According to r2SCAN meta-GGA, the Y-Ru-Zn compound Y3RuZn2 [#65] has a reflectance (450 nm) of 44 %, a reflectance (550 nm) of 47 %, a reflectance (633 nm) of 46 % and a reflectance (650 nm) of 46 %.
At the r2SCAN meta-GGA level, the tungsten nitride W2N [#194] shows a reflectance (450 nm) of 41 %, a reflectance (550 nm) of 46 %, a reflectance (633 nm) of 49 % and a reflectance (650 nm) of 50 %.
At the r2SCAN meta-GGA level, Fe2VGa [Fm-3m] shows a reflectance (450 nm) of 59 %, a reflectance (550 nm) of 55 %, a reflectance (633 nm) of 51 % and a reflectance (650 nm) of 52 %.
At the r2SCAN meta-GGA level, Ba5Ge2Si [#140] shows a reflectance (450 nm) of 37 %, a reflectance (550 nm) of 47 %, a reflectance (633 nm) of 44 % and a reflectance (650 nm) of 44 %.